| Formula | Space group | System | Functional | Remark | Result |
|---|---|---|---|---|---|
| rhombohedral Al2GaNi4Y | R-3m | neutral Al-on-Y antisite defect (Al_Y), simulation box of 32 atoms | BLYP | doubtful: the average over energy may be far from the value at the Fermi level itself, and can even change the other way | N(E) within ~0.4 eV of EF 0.491 states/eV per atom |
| Co5IrGa6 | Cmmm | - | r2SCAN meta-GGA | - | DOS at EF with SOC 0.28 per eV per atom |
| monoclinic O4RhRu | P21/c | - | r2SCAN meta-GGA | - | dNN(Ru–O) 1.93 angstrom; dNN(Rh–O) 1.96 angstrom |
| hexagonal Al3La2Pd | P63/mmc | - | r2SCAN meta-GGA | - | enthalpy of formation -0.7 eV/atom |
| monoclinic Bi2Cl8Hg3S2 | C2/m | - | r²SCAN and r²SCAN+rVV10 | - | optical dielectric constant 4.72; ε_ion 11.2; index of refraction (n) 2.17; birefringence 0.169; below-bandgap Fresnel reflectance 0.136; optical polarizability 52.5 Å³ per formula unit |
| Rb2Tl2CdBr6 | C2/m | - | r²SCAN+rVV10 | - | 4p-projected electron count per Rb site in the occupied bands 6.0; occupied Rb 4p band centre relative to the VBM -9.70 eV; 6s-projected electron count per Tl site in the occupied bands 1.9; occupied Tl 6s band centre relative to the VBM -3.57 eV; 6p-projected electron count per Tl site in the occupied bands 0.8; 4d-projected electron count per Cd site in the occupied bands 10 |
| Rh4CuZnGa2 | P4/mmm | - | HSE06 hybrid DFT | doubtful: it includes the strain energy of another functional's geometry | enthalpy of formation -0.7 eV/atom |
| Mg2CdTe3 | Cc | - | r²SCAN+rVV10 | - | K/μ 3.01; longitudinal wave velocity 3.59 km s⁻¹; transverse sound velocity 1.72 km s⁻¹; Debye sound velocity vD 1.94 km s⁻¹; Debye temperature (ΘD) 178 K; κL,min 0.37 W/(m·K) |
| Cd4Hg2Se5Te | P3m1 | In substituting for Cd (site 4 of 4), 1 in 16 | HSE06 hybrid DFT | - | theoretical largest energy gap near the Fermi level 0.306 eV; theoretical gap between the highest occupied and lowest unoccupied levels 0.000 eV |
| triclinic Al2As4Ga3InP2 | P1 | - | DFT-LDA | - | enthalpy of formation -0.4 eV/atom |
| Fm-3m ThN (110) deposited on Imma Zn2SnO4 (100) [spinel (110)] | - | - | r²SCAN+rVV10 | - | shortest interatomic distance across the interface 1.91 angstrom; interfacial dipole -1.25 eV |
| rhombohedral Ag6AlMg12 | R-3 | - | r2SCAN meta-GGA | - | color coordinate L* 93; a* coordinate in CIELAB color space 0.00; b* 0.00; chroma in the CIE L*a*b* colour space 1 |
| monoclinic AgAsCl6Li | C2 | - | r2SCAN meta-GGA | - | lowest ω_opt(Γ) (< 0 if imaginary) 46.22 cm⁻¹ |
| Na2ScSbSe4 | P2/m | - | r2SCAN meta-GGA | doubtful | conduction-band effective mass 0.35 m₀ |
| tetragonal Cu2NdO2PrS2 | P4mm | - | r2SCAN meta-GGA | 4f levels left out | distance to the convex hull 8 meV/atom; D_calc 6.41 g/cm3 |
| tetragonal F6MgRa2 | I4/mmm | - | HSE06 hybrid DFT | - | theoretical minimum direct energy gap 8.54 eV; theoretical band gap with SOC 8.40 eV; theoretical direct gap Eg,dir with spin-orbit coupling included 8.40 eV |
| Sc3MgO | Pmmm | - | r2SCAN meta-GGA | - | reflection dip wavelength λ_dip 470 nm; reflectance at the dip 43 % |
| trigonal Al2GaIn3N6 | P3m1 | - | r²SCAN+D3(BJ)-ATM | - | lowest ω_opt(Γ) (< 0 if imaginary) 54.37 cm⁻¹ |
| monoclinic C18H10Cd2N4O12 | C2/m | - | r²SCAN+rVV10 | - | effective mass of electrons along the crystallographic a axis 4.6 m₀; b-axis electron effective mass 21 m₀ |
| monoclinic HfO9Se3 | Cc | - | r2SCAN meta-GGA | - | splitting of the top two valence bands 0.00 eV |
| hexagonal AsFeHf | P-62m | - | r2SCAN meta-GGA | not the ground state; doubtful | Hill shear modulus 88.28 GPa; isotropic Young's modulus in the Voigt–Reuss–Hill (VRH) scheme 225.2 GPa; second-order elastic constant C11 256.5 GPa; second-order elastic constant C12 100.4 GPa; second-order elastic constant C13 131.3 GPa; second-order elastic constant C33 267.5 GPa |
| BaInF5 | P21/c | - | r²SCAN shifted to the HSE06 gap | - | direct absorption onset at α = 1 μm⁻¹ 7.38 eV; theoretical excess of the optical onset over the energy gap 0.15 eV; direct absorption onset at α = 10 μm⁻¹ 8.04 eV; α at 589 nm (direct transitions only) 0.00 per μm; ideal solar cell efficiency for a 0.5 μm thick absorber with direct absorption only 0.0 % |
| cubic AmLiO6Ra2 | Fm-3m | - | r2SCAN meta-GGA | - | ΔE to next VB (same spin) 0.67 eV |
| rhombohedral Al3Au8 | R-3c | - | SevenNet-l3i5 (machine-learned potential) | - | enthalpy of formation -0.3 eV/atom |
| tetragonal Pd5Ti3 | P4/mmm | uniaxial strain ε = +1.2% along [100] | r2SCAN meta-GGA | - | volume per atom 15 Å³/atom |
| K0.5Na0.5NbO3/Sr0.5Pb0.5SnO3 on K0.5Na0.5NbO3(001) | - | - | a dielectric-dependent hybrid+SOC | this method failed a lab check: barrier for electrons | CBO (Sr0.5Pb0.5SnO3 − K0.5Na0.5NbO3) 0.877 eV |
| Lu2B4O9 | Pc | - | r2SCAN meta-GGA | - | total magnetic moment per atom 0.0 Bohr magnetons per atom |
| orthorhombic Fe6Ga6Mn | Immm | copper dissolved at low concentration | r2SCAN meta-GGA | it replaces Fe; with a chemical potential of -0.17 eV for the replaced atom | solution energy E_sol (elemental solute reference) 0.38 eV |
| langbeinite-type Cd2O12Rb2S3 | - | - | r2SCAN meta-GGA | - | splitting of the top two valence bands 0.00 eV |
| monoclinic Co2Sc2Ti | C2/c | - | r2SCAN meta-GGA | - | Curie-Weiss temperature θCW 4.9 K |
| monoclinic Cl6CrPa | C2/m | - | HSE06 hybrid DFT | - | theoretical bandgap 2.8 eV |
| hexagonal CuGeS7Y3 | P63 | Sb-on-Ge substitution (Sb_Ge) | r²SCAN with HSE06 band edges | - | charge-state transition level (+1/0) referenced to the VBM 1.58 eV; charge-state transition level (+1/0) under the CBM 1.27 eV; charge-state transition level (0/-1) referenced to the VBM 1.76 eV; charge-state transition level (0/-1) under the CBM 1.10 eV |